Simulation summary

We ran DFT-PBEsol on monoclinic Sr2Fe2BiAsN (space group Cm, monoclinic) and found that its total magnetic moment per formula unit is 0.10 μB.